LiIr2Ga [Fm-3m] by PBEsol with the coupling to phonons -> Sommerfeld coefficient γ 12.35 mJ/(mol K²)